Simulation summary

Calculations on WC-type NbN in P-6m2 with PBE+rVV10L yield a volume of the conventional unit cell (Z = 1) of 21.72 Å³ and a volume per atom of 10.86 Å³.
With PBEsol, we obtain for MgTe in F-43m a volume of the conventional unit cell of 266.9 Å³ and a number of atoms in the cell of 8.
Calculations on Rb4Al3GaSi2Ge2 in Imm2 with PBEsol (remark: doubtful: two programs disagree under PBEsol) yield a volume of the conventional unit cell (24 atoms) of 715.0 Å³.
With PBEsol, we obtain for GeCr2VSe2S4 in P1 a volume of the conventional unit cell of 178.9 Å³ and a number of formula units Z of 1.
With r2SCAN, we obtain for Mg2NiRhSb2 in P-4m2 a volume of the conventional unit cell (6 atoms) of 114.5 Å³.
With r²SCAN+rVV10, we obtain for Sr2MnO2Cl2 in I4/mmm a volume of the conventional unit cell of 256.7 Å³ and a number of atoms in the cell of 14.
With LDA, we obtain for CsYIn2I4Br2 in P1 a volume of the conventional unit cell (Z = 1) of 410.0 Å³.
With rMS-RPBEl, we obtain for CdPb4Te5 in I4/mmm a volume of the conventional unit cell of 669.9 Å³, a number of atoms in the cell of 20 and a volume per atom of 33.50 Å³.
With r2SCAN, we obtain for AgPb in Pm-3m a volume of the conventional unit cell (Z = 1) of 47.70 Å³ and a volume per atom of 23.85 Å³.
With r2SCAN, we obtain for BaMg5P4 in P-3m1 a volume of the conventional unit cell of 221.8 Å³ and a number of formula units Z of 1.
Calculations on NbMnB in P-62m with LDA yield a volume of the conventional unit cell of 95.98 Å³ and a number of atoms in the cell of 9.
With rev-vdW-DF2, we obtain for BN in Fmm2 a volume of the conventional unit cell (Z = 4) of 71.58 Å³ and a volume per atom of 8.947 Å³.
With r²SCAN+rVV10, we obtain for NbIO6 in P-421m a volume of the conventional unit cell of 195.2 Å³ and a number of formula units Z of 2.
Calculations on K2PdBr3Cl in Amm2 with PBEsol yield a volume of the conventional unit cell of 445.6 Å³, a number of atoms in the cell of 14 and a volume per atom of 31.83 Å³.
Calculations on τ-MnAl in P4/mmm with SevenNet-l3i5 (machine-learned potential) yield a volume of the conventional unit cell (Z = 1) of 26.47 Å³.
Calculations on In2TeSe in P-6m2 with r2SCAN yield a volume of the conventional unit cell of 271.9 Å³, a number of formula units Z of 2 and a volume per atom of 33.99 Å³.
Calculations on LaPt4In in F-43m with MACE-MPA-0 (machine-learned potential) yield a volume of the conventional unit cell (Z = 4) of 465.0 Å³.
Calculations on BaAg2S2 in P-3m1 with PBE yield a volume of the conventional unit cell (5 atoms) of 122.7 Å³.
Calculations on TaMnPtRh in I-4m2 with HSE06 yield a volume of the conventional unit cell (Z = 2) of 122.2 Å³ and a volume per atom of 15.27 Å³.
With PET-OMat-S (machine-learned potential), we obtain for PdGaTe4 in P-1 a volume of the conventional unit cell (Z = 1) of 157.6 Å³.
With r2SCAN, we obtain for LiAcUO5 in C2/c a volume of the conventional unit cell (32 atoms) of 481.3 Å³ and a volume per atom of 15.04 Å³.
Calculations on Nb2BN in Cmcm with r²SCAN+rVV10 yield a volume of the conventional unit cell of 176.0 Å³ and a number of formula units Z of 4.
Calculations on HfZr2AlN in Cmcm with PET-OMat-S (machine-learned potential) yield a volume of the conventional unit cell (20 atoms) of 346.5 Å³.
With PET-OMat-S (machine-learned potential), we obtain for Hf3Ge2 in P4/mbm a volume of the conventional unit cell of 189.6 Å³, a number of atoms in the cell of 10 and a volume per atom of 18.96 Å³.
With r2SCAN, we obtain for Ga2Mo3N6 in Cmcm a volume of the conventional unit cell (Z = 4) of 475.6 Å³ and a volume per atom of 10.81 Å³.
With LDA, we obtain for AgAu11In2Sn2 in I4/mmm a volume of the conventional unit cell of 571.4 Å³ and a number of atoms in the cell of 32.
With PBEsol, we obtain for CaCu4Bi2 in R-3m a volume of the conventional unit cell (hexagonal axes) of 399.3 Å³ and a number of formula units Z of 3.
Calculations on Co3CuSe4S4 in C2/m with HSE06 yield a volume of the conventional unit cell of 411.1 Å³, a number of formula units Z of 2 and a volume per atom of 17.13 Å³.
With r2SCAN, we obtain for MoSiSb in P4/nmm a volume of the conventional unit cell of 104.9 Å³, a number of atoms in the cell of 6 and a volume per atom of 17.49 Å³.
Calculations on Ti3RhZn2 in P4mm with r2SCAN yield a volume of the conventional unit cell (Z = 1) of 91.23 Å³.
Calculations on NaS2 in I-42d with PBE yield a volume of the conventional unit cell (48 atoms) of 1120 Å³.
Calculations on C6H4N4O3Zn in P21/c with r²SCAN+rVV10 yield a volume of the conventional unit cell of 741.6 Å³, a number of atoms in the cell of 72 and a volume per atom of 10.30 Å³.